First-principles data

At the r²SCAN+rVV10 level, a film of ThIr5(10-10) on HfN(100) shows a work of separation of 3.60 J/m², a shortest distance across of 2.12 Å and a contact potential of 3.46 eV.
At the DFT (r2SCAN) level, Fe3IrPt2 (P4/mmm) shows a resistivity times mean free path along worst axis of 17.8 ×10⁻¹⁶ Ω m².
According to DFT (r2SCAN), Sr12Ca3Mg (P4/mmm) has an energy above hull of 43 meV/atom, a cohesive energy of 1.82 eV/atom and a density of 2.42 g/cm³.
According to DFT (r2SCAN), Br substituting for Se in CdZn7S7Se (P3m1) (1 in 4) has a lattice constant a of 3.840 Å, a lattice constant c of 25.80 Å, a mean distance from the doped site to its 4 nearest neighbours of 2.721 Å and a change in volume per atom of 0.068 %.
According to hybrid DFT (HSE06), N on Te's site in rock-salt PbTe (Fm-3m) has a transition level above valence band (0/-1) of 0.00 eV and a transition level below conduction band (0/-1) of 1.15 eV.
According to PET-OMat-S (machine-learned potential), ordered Ba0.5Sr0.5Cl2 (P4/mmm) has a volume of 31.5 Å³ per atom.
According to r²SCAN+rVV10, GaSn2Bi (P4/mmm) has an electrons per atom (filled shells, Sn 5p) of 2.2, a band centre from the Fermi level (filled shells, Sn 5p) of -3.40 eV, an electrons per atom (filled shells, Bi 6s) of 1.8, a band centre from the Fermi level (filled shells, Bi 6s) of -10.75 eV, an electrons per atom (filled shells, Bi 6p) of 2.9 and a band centre from the Fermi level (filled shells, Bi 6p) of -3.14 eV.
According to DFT (r2SCAN), GaNb2F11 (Ibam) has an electrons per atom (filled shells, Ga 4s) of 1.9, a band centre from the valence band top (filled shells, Ga 4s) of -0.74 eV, an electrons per atom (filled shells, Ga 4p) of 0.3, a band centre from the valence band top (filled shells, Ga 4p) of -4.79 eV, an electrons per atom (filled shells, Nb 4d) of 2.2 and a band centre from the valence band top (filled shells, Nb 4d) of -5.77 eV.